a-C0.91H0.09 (ρ = 2.276 g/cm³) was studied in r2SCAN+rVV10 (remark: a learned potential made the glass; this method failed its lab check; its conductivities tend to be low), where its 100 K thermal conductivity by the Allen-Feldman (AF) method equals 0.411 W/m-K, its 150 K thermal conductivity by the Allen-Feldman (AF) method equals 0.735 W/m-K, its 200 K thermal conductivity by the Allen-Feldman (AF) method equals 1.05 W/m-K, its 250 K thermal conductivity by the Allen-Feldman (AF) method equals 1.34 W/m-K, its 400 K thermal conductivity by the Allen-Feldman (AF) method equals 1.96 W/m-K and its 500 K thermal conductivity by the Allen-Feldman (AF) method equals 2.21 W/m-K.

amorphous Ge32Te35S33 was studied in r2SCAN+rVV10 (remark: a learned potential made the glass; this method failed its lab check; its conductivities tend to be low), where its 100 K thermal conductivity by the Allen-Feldman (AF) method equals 0.126 W/m-K, its 150 K thermal conductivity by the Allen-Feldman (AF) method equals 0.135 W/m-K, its 200 K thermal conductivity by the Allen-Feldman (AF) method equals 0.139 W/m-K, its 250 K thermal conductivity by the Allen-Feldman (AF) method equals 0.141 W/m-K, its 400 K thermal conductivity by the Allen-Feldman (AF) method equals 0.143 W/m-K and its 500 K thermal conductivity by the Allen-Feldman (AF) method equals 0.144 W/m-K.